Calculated properties

Formula & Space group & Theory & Result \\
\hline
AlTa & C2/m, no. 12 & PBE & volume of the unit cell 135.9 Å³; number of atoms in the cell 8; volume per atom 16.99 Å³ \\
geikielite (MgTiO3) & R-3 & PBEsol & volume of the unit cell (hexagonal axes) 306.0 Å³; number of formula units Z 6 \\
alpha-MgH2 & P42/mnm & r2SCAN & volume of the unit cell 59.94 Å³; number of formula units Z 2 \\
USiB & P63/mmc, no. 194 & r2SCAN & volume of the unit cell (6 atoms) 91.68 Å³ \\
InAuSeTe & R3m, no. 160 & BLYP & volume of the unit cell (hexagonal axes, Z = 3) 420.1 Å³ \\
AlTa3 & P4/mmm, no. 123 & r2SCAN & volume of the unit cell (4 atoms) 69.48 Å³ \\
AlSc4YN6 & Cm, no. 8 & PBE & volume of the unit cell (Z = 2) 279.3 Å³ \\
Ca6As3P & Cm & PET-OMAD-S (machine-learned potential) & volume of the unit cell 531.1 Å³; number of atoms in the cell 20 \\
ZrTe2 & R-3m & r2SCAN+D4 & volume of the unit cell (hexagonal axes, 9 atoms) 293.9 Å³ \\
BiVNbTi & I4/mmm, no. 139 & PET-OMAD-S (machine-learned potential) & volume of the unit cell (Z = 4) 285.6 Å³; volume per atom 17.85 Å³ \\
tetragonal strontium hafnate & - & HSE06 & volume of the unit cell (20 atoms) 271.1 Å³ \\
Cd3Li2Cl8 & C2/m, no. 12 & r2SCAN+rVV10 & volume of the unit cell (26 atoms) 603.2 Å³ \\